Computed values

Task: estimate the r²SCAN+rVV10 result for rhombohedral HHgISe [R3m].
Answer: energy above the hull (EAH) 79 meV/atom, E_coh per atom 1.94 eV per atom, DOS at the Fermi level 0.006 per eV per atom, unenhanced Sommerfeld coefficient γ 0.056 mJ/(mol K²), mass density 5.99 g cm⁻³ and formation energy with SOC -0.130 eV per atom

Q: What does DFT (r2SCAN) give for Ni4ZnAl3 [P4/mmm]?
A: The energy above the hull (EAH) is 1 meV/atom, the E_coh per atom is 4.43 eV per atom, the DOS at the Fermi level is 0.44 per eV per atom, the unenhanced Sommerfeld coefficient γ is 8.32 mJ/(mol K²) and the mass density is 6.76 g cm⁻³.

Task: estimate the DFT (r2SCAN) result for tetragonal yttrium iron iridium phosphide Y2FeIr3P4 [P-4m2].
Answer: energy above the hull (EAH) 83 meV/atom, E_coh per atom 5.80 eV per atom, DOS at the Fermi level 0.47 per eV per atom, unenhanced Sommerfeld coefficient γ 11.1 mJ/(mol K²), mass density 9.71 g cm⁻³ and formation energy with SOC -1.014 eV per atom

Q: What does DFT (r2SCAN) give for hexagonal C2GeSbZr4 [P-6m2]?
A: The energy above the hull (EAH) is 41 meV/atom, the E_coh per atom is 6.44 eV per atom, the DOS at the Fermi level is 0.48 per eV per atom, the unenhanced Sommerfeld coefficient γ is 9.04 mJ/(mol K²), the mass density is 7.01 g cm⁻³ and the formation energy with SOC is -0.893 eV per atom.

Task: estimate the DFT (r2SCAN) result for tetragonal GePaS4 [I4_1/amd].
Answer: energy above the hull (EAH) 79 meV/atom, E_coh per atom 4.78 eV per atom, DOS at the Fermi level 0.17 per eV per atom, unenhanced Sommerfeld coefficient γ 2.40 mJ/(mol K²), mass density 4.87 g cm⁻³ and formation energy with SOC -1.112 eV per atom

Task: estimate the DFT (r2SCAN) result for monoclinic lanthanum nickel silicide La3Ni2Si4 [C2/m].
Answer: energy above the hull (EAH) 70 meV/atom, E_coh per atom 5.19 eV per atom, DOS at the Fermi level 0.51 per eV per atom, unenhanced Sommerfeld coefficient γ 10.89 mJ/(mol K²) and mass density 5.87 g cm⁻³

Task: estimate the r²SCAN+rVV10 result for hexagonal SeTeZr [P6_3mc].
Answer: energy above the hull (EAH) 12 meV/atom, E_coh per atom 5.03 eV per atom, DOS at the Fermi level 0.06 per eV per atom, unenhanced Sommerfeld coefficient γ 0.39 mJ/(mol K²), mass density 5.69 g cm⁻³ and formation energy with SOC -1.299 eV per atom

Q: What does r²SCAN+rVV10 give for Ba5BiI5 [C2/m]?
A: The energy above the hull (EAH) is 26 meV/atom, the E_coh per atom is 3.61 eV per atom, the DOS at the Fermi level is 0.43 per eV per atom, the unenhanced Sommerfeld coefficient γ is 11.1 mJ/(mol K²), the mass density is 5.03 g cm⁻³ and the formation energy with SOC is -1.691 eV per atom.

Task: estimate the DFT (r2SCAN) result for tetragonal yttrium rhodium zinc germanide YRhZnGe2 [I-4m2].
Answer: energy above the hull (EAH) 33 meV/atom, E_coh per atom 4.46 eV per atom, DOS at the Fermi level 0.33 per eV per atom, unenhanced Sommerfeld coefficient γ 3.85 mJ/(mol K²) and mass density 7.63 g cm⁻³

Q: What does DFT (r2SCAN) give for Fe3NiAl4 [P2/m]?
A: The energy above the hull (EAH) is 37 meV/atom, the E_coh per atom is 4.45 eV per atom, the DOS at the Fermi level is 0.39 per eV per atom, the unenhanced Sommerfeld coefficient γ is 7.36 mJ/(mol K²) and the mass density is 5.65 g cm⁻³.

Q: What does r²SCAN+rVV10 give for orthorhombic calcium gold antimonide Ca3AuSb2 [Pnma]?
A: The energy above the hull (EAH) is 70 meV/atom, the E_coh per atom is 3.70 eV per atom, the DOS at the Fermi level is 0.29 per eV per atom, the unenhanced Sommerfeld coefficient γ is 4.08 mJ/(mol K²), the mass density is 5.49 g cm⁻³ and the formation energy with SOC is -1.034 eV per atom.

Task: estimate the DFT (r2SCAN) result for monoclinic intermetallic ScPd4In [C2/m].
Answer: energy above the hull (EAH) 68 meV/atom, E_coh per atom 4.51 eV per atom, DOS at the Fermi level 0.35 per eV per atom, unenhanced Sommerfeld coefficient γ 4.98 mJ/(mol K²) and mass density 9.86 g cm⁻³

Experimentally, Zr (P63/mmc) has a cohesive energy of 6.25 eV per atom (0 K) and a density of 6.44 g/cm³ (298 K). Experimentally, Zr (α, A3, P63/mmc) has a Sommerfeld coefficient of 2.77 mJ/(mol K²).
Task: estimate the DFT (r2SCAN) result for Zr [R-3m].
Answer: energy above the hull (EAH) 43 meV/atom, E_coh per atom 5.65 eV per atom, DOS at the Fermi level 1.02 per eV per atom, unenhanced Sommerfeld coefficient γ 2.40 mJ/(mol K²) and mass density 6.43 g cm⁻³

Q: What does DFT (r2SCAN) give for hexagonal zirconium tantalum boride ZrTaB4 [P6/mmm]?
A: The energy above the hull (EAH) is 13 meV/atom, the E_coh per atom is 7.29 eV per atom, the DOS at the Fermi level is 0.21 per eV per atom, the unenhanced Sommerfeld coefficient γ is 3.00 mJ/(mol K²), the mass density is 9.05 g cm⁻³ and the formation energy with SOC is -0.887 eV per atom.

Task: estimate the DFT (r2SCAN) result for tetragonal cobalt iridium germanide CoIrGe4 [P4/mmm].
Answer: energy above the hull (EAH) 71 meV/atom, E_coh per atom 4.66 eV per atom, DOS at the Fermi level 0.40 per eV per atom, unenhanced Sommerfeld coefficient γ 5.64 mJ/(mol K²), mass density 9.41 g cm⁻³ and formation energy with SOC -0.092 eV per atom

Task: estimate the DFT (r2SCAN) result for PuCu2Si2 [I4/mmm].
Answer: energy above the hull (EAH) 0.0 meV/atom, E_coh per atom 4.60 eV per atom, DOS at the Fermi level 0.34 per eV per atom, unenhanced Sommerfeld coefficient γ 3.95 mJ/(mol K²), mass density 8.96 g cm⁻³ and formation energy with SOC -0.518 eV per atom